DFT results

We ran r²SCAN on Sc4Mg11Si (P21/m) and found that its energy above competing phases is 65 meV/atom and its states at Fermi level is 0.49 per eV per atom.
We ran r²SCAN+rVV10 on fcc Cu(110) with a cubic BaZrO₃(110) overlayer (remark: it rests on a soft mode; this method missed its lab check) and found that its static permittivity of the film along the normal is 48.8.
When Cu₅SnGe (#123) is calculated with r²SCAN, the colour CIELAB (L*) is 73, the colour CIELAB (a*) is 7, the colour CIELAB (b*) is -2 and the colour CIELAB (C*) is 7.
We ran r²SCAN on Ag₄ClF₃ (#59) and found that its r2SCAN gap without the coupling is 0.33 eV.
We ran HSE06 on gadolinium pyrogermanate (Gd₂Ge₂O₇) (#1) and found that its calculated least direct gap is 5.21 eV.
We ran r²SCAN with HSE06 band edges on a vanadium-on-Zn substitution in Zn₂BeO₃ (#44) (optimal growth conditions for forming the defect) (remark: further charges may be stable) and found that its formation energy with Fermi level at valence band top (charge +3) is -4.52 eV, its formation energy with Fermi level at valence band top (charge +2) is -3.44 eV and its formation energy with Fermi level at valence band top (charge +1) is -1.71 eV.
When Hf2TiGa2 (P4/mbm) is calculated with PET-OMat-S (machine-learned potential), the lowest optical phonon at the zone centre (negative if imaginary) is 70.06 cm⁻¹.
When amorphous Si84B16 oxynitride with 21% N is calculated with r²SCAN (remark: a learned potential made the glass), the static dielectric constant is 4.218.
We ran r²SCAN on ScMgNi₄ (#216) and found that its shear modulus is 73.4 GPa, its Young's modulus is 189 GPa, its Poisson ratio is 0.29, its density is 6.45 g/cm³, its hydrostatic bulk modulus is 150 GPa and its universal anisotropy index is 0.17.
We ran PBEsol on PtNiGeSi (#25) and found that its lowest optical phonon at the zone centre (negative if imaginary) is 126.7 cm⁻¹.
When free carriers (electrons) in Sr₂SnBiP (#11) is calculated with r²SCAN + SOC (remark: The undoped crystal's own electrons and holes change the coefficient by 10 μV/K or more up to 10¹⁸ per cm³ at 600 K and up to 10¹⁹ at 900 K, and the second set's often at heavier doping and lower temperature too. Those values hang on the gap, and on giving electrons and holes the same relaxation time. r2SCAN usually makes a gap too narrow. HSE06 gives these bands a gap of 0.40 eV), the highest power factor over relaxation time (with a coefficient of at least 100 microvolt per K, 300 K) is 2.8 ×10¹⁰ W/(m K² s).
When RaFeF₆ (#12) is calculated with HSE06, the sizes of the largest moments within atomic spheres (Fe) is 3.26 μB.
We ran r²SCAN on CaHf₂Zr₃N₆ (#12) and found that its interband ε2 (0.5 eV) is 109, its interband ε2 (0.75 eV) is 36, its interband ε2 (1 eV) is 18, its interband ε2 (1.25 eV) is 8.5, its interband ε2 (1.5 eV) is 5.9 and its interband ε2 (2 eV) is 1.9.
We ran r²SCAN+rVV10 on ordered MgS₀.₂₅Se₀.₇₅ (#38) and found that its volume is 25.0 Å³ per atom.
When AuSnSe₄ (#12) is calculated with r²SCAN+rVV10, the mean Bader basin volume (Au) is 20.1 Å³, the mean Bader basin volume (Sn) is 17.2 Å³ and the mean Bader basin volume (Se) is 25.0 Å³.
When TaNi₂B₂ (#139) is calculated with r²SCAN, the absorption of a small sphere in water (400 to 700 nm) is 18 μm²/μm³ and the absorption of a small sphere in water (700 to 1350 nm) is 5.3 μm²/μm³.
We ran r²SCAN on V5RhPt4 (P4/mmm) and found that its mean Bader basin volume (V) is 9.8 Å³, its mean Bader basin volume (Rh) is 17.0 Å³ and its mean Bader basin volume (Pt) is 18.6 Å³.
When the 99Ru Mössbauer spectrum of Y₂ScRu₂ (#71) is calculated with r²SCAN, the isomer shift against Ru metal (Ru) is 0.13 mm/s, the quadrupole coupling (Ru) is -0.59 mm/s, the field gradient Vzz (Ru) is -7.56 ×10²¹ V/m² and the field gradient's asymmetry (Ru) is 0.64.
We ran r²SCAN on a (111)-oriented TaW₃ surface (#225) (outermost layer half a plane of Ta, subsurface W) and found that its tensile surface stress averaged over directions is 3.4 N/m.
When ordered AlP₀.₁₂₅As₀.₃₇₅Sb₀.₅ (#160) is calculated with r²SCAN, the lowest optical phonon at the zone centre (negative if imaginary) is 31.69 cm⁻¹, the mean lattice thermal conductivity at 300 K is 26.91 W/(m K), the lattice thermal conductivity across the c axis at 300 K is 32.05 W/(m K), the lattice thermal conductivity along the c axis at 300 K is 16.63 W/(m K) and the mean lattice thermal conductivity at 300 K with a single isotope of each element is 27.24 W/(m K).
We ran HSE06 on Rh2Ge (Pnma) and found that its calculated band gap is 0.00 eV.
We ran r²SCAN on a (100)-oriented Ca₂Pd₂Ga surface (#15) (9.5-Å-thick slab) and found that its density of states within about 0.2 eV of the Fermi level is 0.456 states/eV per atom.
When ZnSeO4 (I41/a) is calculated with r²SCAN+D3(BJ), the lattice constant a is 4.489 Å, the density is 5.037 g/cm³, the mean distance to the nearest neighbour is 1.718 Å, the shortest distance from Zn to its first shell of neighbours is 2.004 Å and the longest distance from Zn to its first shell of neighbours is 2.004 Å.
We ran r²SCAN+U on WO2F (C2/c) (at 300 K) and found that its cubic forces at classical thermal displacements percent of harmonic is 16, its four phonon percent of heat carrying phonons scattering is 13 and its tunnelling percent of conductivity is 4.